{"formula": "ordered GeHf0.5Ti0.5O3", "sg": "Pmm2, orthorhombic", "xc": "SevenNet-0 (machine-learned potential)", "volume of the conventional unit cell [Å³]": 133.2, "number of atoms in the cell": 10}
{"formula": "N2NaSb", "sg": "R-3m, rhombohedral", "xc": "PBEsol", "volume of the conventional unit cell (hexagonal axes, 12 atoms) [Å³]": 150.9}
{"formula": "Al4AuGaSc", "sg": "P4/mmm, tetragonal", "xc": "revTPSS", "volume of the conventional unit cell (7 atoms) [Å³]": 123.1}
{"formula": "Au8TaZr", "sg": "Cmmm, orthorhombic", "xc": "LDA", "volume of the conventional unit cell [Å³]": 338.8, "number of atoms in the cell": 20, "volume per atom [Å³]": 16.94}
{"formula": "SrPbZrTiO6", "sg": "Pmm2", "xc": "PBEsol", "volume of the conventional unit cell (Z = 1) [Å³]": 133.3}
{"formula": "HfRh3Zr2", "sg": "P-3m1, trigonal", "xc": "r²SCAN", "volume of the conventional unit cell (6 atoms) [Å³]": 105.1}
{"formula": "cadmium oxide", "sg": "P63/mmc, hexagonal", "xc": "PBEsol", "volume of the conventional unit cell [Å³]": 60.64, "number of atoms in the cell": 4, "volume per atom [Å³]": 15.16}
{"formula": "AlIrO4", "sg": "Cmmm, orthorhombic", "xc": "MACE-MPA-0 (machine-learned potential)", "volume of the conventional unit cell [Å³]": 121.9, "number of atoms in the cell": 12}
{"formula": "Sc2Zr2Pt3Cu", "sg": "Pn-3m", "xc": "r²SCAN", "volume of the conventional unit cell (16 atoms) [Å³]": 287.7}
{"formula": "PbSb2Si", "sg": "R3m, rhombohedral", "xc": "SCAN", "volume of the conventional unit cell (hexagonal axes) [Å³]": 395.7, "number of atoms in the cell": 12}
{"formula": "Ag2Ga5Al", "sg": "I4/mmm", "xc": "r2SCAN+SOC", "volume of the conventional unit cell [Å³]": 276.9, "number of formula units Z": 2}
{"formula": "ZnBe4S5", "sg": "R3m", "xc": "HSE06", "volume of the conventional unit cell (hexagonal axes) [Å³]": 461.7, "number of atoms in the cell": 30, "volume per atom [Å³]": 15.39}